{"formula": "Cr3HC2O2", "sg": "P-6m2", "xc": "PBE", "enthalpy of formation [eV per atom]": -0.70}
{"formula": "MoNi4", "sg": "I4/m", "xc": "r2SCAN", "enthalpy of formation [eV per atom]": -0.04}
{"formula": "Ti2NbCN2", "sg": "I4mm", "xc": "PBEsol", "enthalpy of formation [eV per atom]": -1.41}
{"formula": "Ti2SeS3", "sg": "P-3m1", "xc": "r2SCAN+rVV10", "enthalpy of formation [eV per atom]": -1.46}
{"formula": "NaNbO2", "sg": "P-6m2", "xc": "HSE06", "enthalpy of formation [eV per atom]": -2.31}
{"formula": "Rb3LuF6", "sg": "P21/c", "xc": "r2SCAN", "enthalpy of formation [eV per atom]": -3.55}
{"formula": "Ca3In2O6", "sg": "C2/m", "xc": "r2SCAN", "enthalpy of formation [eV per atom]": -2.55}
{"formula": "ScAlN2", "sg": "P3m1", "xc": "RPBE", "enthalpy of formation [eV per atom]": -1.26}